Computed values

Calculations on CrV₂O₆ (chromium vanadium oxide) [C2/m, #12] with HSE06 yield a calculated E_g (one spin channel) of 4.46 eV.

With r2SCAN+rVV10, we obtain for C₁₁H₆ClN₄O₃Re [P1̄, #2] a rhenium electric field gradient (V_zz) of 14.3 ×10²¹ V/m², an EFG asymmetry (Re) of 0.22, an absolute value of the nuclear quadrupole coupling constant of rhenium of 670 MHz, a position of the highest-frequency peak in the rhenium NQR spectrum of 199 MHz, a chlorine electric field gradient (V_zz) of 13.5 ×10²¹ V/m² and an EFG asymmetry (Cl) of 0.15.

Calculations on CoYBN [P4/nmm, #129] with r2SCAN yield a volume of 11.2 Å³/atom.

With r2SCAN, we obtain for BaPd4Sn2 [I4/mcm] an imaginary part of the dielectric constant due to interband transitions at 0.5 eV of 64, an imaginary part of the dielectric constant due to interband transitions at 0.75 eV of 44, an imaginary part of the dielectric constant due to interband transitions at 1 eV of 28, an imaginary part of the dielectric constant due to interband transitions at 1.25 eV of 17, an imaginary part of the dielectric constant due to interband transitions at 1.5 eV of 14 and an imaginary part of the dielectric constant due to interband transitions at 2 eV of 10.

Calculations on Cu₂InGaS₄ (copper indium gallium sulfide) [I4̄2m, #121] with PET-OMat-S (machine-learned potential) yield a frequency of the lowest Γ-point optical mode (negative values denote imaginary frequencies) of 70.32 cm^-1, an average lattice thermal conductivity at 300 K of 7.073 W m⁻¹ K⁻¹, a lattice thermal conductivity perpendicular to the c axis at 300 K of 7.480 W m⁻¹ K⁻¹, a c-axis component of the lattice thermal conductivity tensor at 300 K of 6.260 W m⁻¹ K⁻¹ and an isotopically pure lattice thermal conductivity κ_pure at 300 K, averaged over x, y and z of 7.111 W m⁻¹ K⁻¹.

With r2SCAN with HSE06 band edges, we obtain for O on S's site in IrPS [P213] (in the growth that favours it most) a midgap formation energy of 0.92 eV.

Calculations on GdCsSeS [P2/m, #10] with LDA+U+SOC yield a net spin moment of 1.74 μB per atom.

With r2SCAN+rVV10, we obtain for RbLiBeBr₄ (rubidium lithium beryllium bromide) [P2₁/m, #11] an energy above the convex hull of 21 meV per atom, an E_coh of 3.32 eV/atom and a volumetric mass density of 3.70 g/cm3.